Simulation summary

* LiBiF4 (I41/a): r²SCAN elastic constant (C16) 11.1 GPa
* CuNi2Se4 (Fd-3m): r²SCAN plasma frequency 2.91 eV, rms Fermi velocity 3.59 ×10⁵ m/s, resistivity times mean free path 22.2 ×10⁻¹⁶ Ω m², spin polarisation of current 78 %